Simulation summary

formula & symmetry & system & theory & result \\
\hline
Ti2W7 & P-3m1 & - & PBEsol+DMFT & electronic heat capacity coefficient γ 17.748 mJ/(mol K²) \\
Ac2SeCl2 & R-3m & - & r2SCAN+rVV10 & energy above hull 120 meV/atom; cohesive energy 4.93 eV/atom; states at Fermi level 0.37 per eV per atom; unenhanced Sommerfeld coefficient 4.40 mJ/(mol K²); density 6.39 g/cm³; formation energy with spin-orbit coupling -2.315 eV/atom \\
Cu$_2$LaPd$_{10}$ & Fmmm & - & r²SCAN & energy above hull 18 meV/atom; cohesive energy 4.35 eV/atom; states at Fermi level 0.90 per eV per atom; unenhanced Sommerfeld coefficient 27.6 mJ/(mol K²); density 10.66 g/cm³ \\
CHfNTi & I4$_1$md & on the lattice of HfZrCN & PBEsol+DMFT & electronic heat capacity coefficient γ 3.844 mJ/(mol K²) \\
AsPd$_2$SiSr & I4mm & - & PBEsol+DMFT & electronic heat capacity coefficient γ 4.550 mJ/(mol K²) \\
CuNiSi$_2$Zr & I$\bar{4}$m2 & - & PBEsol+DMFT & electronic heat capacity coefficient γ 3.285 mJ/(mol K²) \\
ScCo2C & P6222 & - & r²SCAN & energy above hull 72 meV/atom; cohesive energy 5.52 eV/atom; states at Fermi level 0.33 per eV per atom; unenhanced Sommerfeld coefficient 3.16 mJ/(mol K²); density 6.39 g/cm³ \\
BaNiSi & Cmce & - & r²SCAN & energy above hull 7 meV/atom; cohesive energy 4.32 eV/atom; states at Fermi level 0.78 per eV per atom; unenhanced Sommerfeld coefficient 5.52 mJ/(mol K²); density 5.10 g/cm³ \\
Sr2NiRh & R3m & - & PBEsol, harmonic & ratio of the lowest phonon gap's upper edge to its lower (1 if there is no gap) by PBEsol 1.25; zero-point energy by PBEsol 23.0 meV per atom; vibrational entropy at 298 K by PBEsol 163.6 J/(mol K) \\
Al$_2$GeZr & I4/mmm & - & GGA-PBEsol & entropy at 298.15 K 114.04 J/(mol K) \\
Ni$_2$Pt$_2$Rh$_3$ & Cmcm & - & PBEsol+DMFT & electronic heat capacity coefficient γ 46.179 mJ/(mol K²) \\
LaMnNi$_2$ & R$\bar{3}$m & - & PET-OMat, harmonic, at constant volume, on a structure that the potential relaxed and DFT didn't & harmonic heat capacity at 298 K by a learned potential 94.8 J/(mol K) \\